Compound, Method, Remark, Result
a-HfO2/BiW interface, DFT (r2SCAN), a learned potential made the glass, work function of the parted electrode 4.04 eV; unrelaxed work of separation 0.211 J/m²
crystalline HfZrC2 on amorphous Al2O3 with 2 O/nm² between them, DFT (r2SCAN), a learned potential made the glass, work function of the parted electrode 4.517 eV; unrelaxed work of separation 3.476 J/m²
"a-ZrO2/largely disordered BePt interface, with 2 interfacial O atoms per nm²", DFT (r2SCAN), a learned potential made the glass, work function of the parted electrode 5.262 eV; unrelaxed work of separation 4.194 J/m²
Ta3Lu on amorphous Al2O3, DFT (r2SCAN), a learned potential made the glass, work function of the parted electrode 3.10 eV; unrelaxed work of separation 3.50 J/m²
a-Al2O3/crystalline AgPd interface, DFT (r2SCAN), a learned potential made the glass, work function of the parted electrode 4.839 eV; unrelaxed work of separation 0.638 J/m²
"a-Al2O3/crystalline HfTiN2 interface, with 4.5 interfacial O atoms per nm²", DFT (r2SCAN), a learned potential made the glass, work function of the parted electrode 5.339 eV
WZr on amorphous HfSiO4, DFT (r2SCAN), a learned potential made the glass, work function of the parted electrode 3.29 eV; unrelaxed work of separation 2.29 J/m²
a-Al2O3/AlBe interface, DFT (r2SCAN), a learned potential made the glass, work function of the parted electrode 4.13 eV; unrelaxed work of separation 1.99 J/m²
Sc on amorphous Al2O3, DFT (r2SCAN), a learned potential made the glass, work function of the parted electrode 3.189 eV; unrelaxed work of separation 4.397 J/m²
largely disordered AuCd on amorphous HfO2 with 2 O/nm² between them, DFT (r2SCAN), a learned potential made the glass, work function of the parted electrode 5.018 eV; unrelaxed work of separation 2.181 J/m²
a-Al2O3/CdLu interface, DFT (r2SCAN), a learned potential made the glass, work function of the parted electrode 3.11 eV; unrelaxed work of separation 2.87 J/m²
"a-Al2O3/crystalline W3Ti interface, with 4.5 interfacial O atoms per nm²", DFT (r2SCAN), a learned potential made the glass, work function of the parted electrode 5.008 eV; unrelaxed work of separation 2.084 J/m²